Crystal & Symmetry & Case & Theory & Remark & Result \\
\hline
Zn3BeO4 & Pmn21, orthorhombic & point defect Al_Be & r²SCAN with HSE06 band edges & further charges may be stable & transition level ε(+1/0) measured down from the CBM 0.06 eV \\
Zn2SiO4-II & - & point defect V_Zn & hybrid DFT (HSE06) & - & transition level ε(+2/+1) measured down from the CBM 4.13 eV \\
beta-AgVO3 & Cm, monoclinic & point defect C_O, site 2a at 0.43 0 0.85 & DD-RSH-CAM & - & transition level ε(+4/+3) measured down from the CBM 3.49 eV \\
BaSO4 & Pnma & N on O's site, site 4c at 0.41 0.25 0.89 & r²SCAN with HSE06 band edges & - & transition level ε(+3/+2) measured down from the CBM 7.96 eV; transition level ε(+2/+1) measured from the VBM 1.13 eV; transition level ε(+2/+1) measured down from the CBM 6.99 eV; transition level ε(+1/0) measured from the VBM 1.72 eV; transition level ε(+1/0) measured down from the CBM 6.39 eV \\
β-Ga2O3 & C2/m, monoclinic & point defect Ti_i & r²SCAN with HSE06 band edges & further charges may be stable & transition level ε(+1/0) measured down from the CBM 0.03 eV \\
Ag2CdSiSe4 & I-42m, tetragonal & point defect F_Se & r²SCAN+rVV10 with HSE06 band edges & - & transition level ε(+1/0) measured down from the CBM 0.02 eV \\
alpha-Si3N4 & - & vanadium replacing Si, site 6c at 0.08 0.51 0 & DD-RSH-CAM & - & transition level ε(+1/0) measured down from the CBM 6.21 eV; transition level ε(0/-1) measured from the VBM 3.08 eV; transition level ε(0/-1) measured down from the CBM 4.22 eV; transition level ε(-1/-2) measured from the VBM 5.98 eV \\
YSc3O6 & Ia-3, cubic & point defect Y_i & r²SCAN with HSE06 band edges & - & transition level ε(+3/+2) measured down from the CBM 1.27 eV; transition level ε(+2/+1) measured from the VBM 4.28 eV; transition level ε(+2/+1) measured down from the CBM 1.13 eV; transition level ε(+1/0) measured from the VBM 4.92 eV; transition level ε(+1/0) measured down from the CBM 0.49 eV \\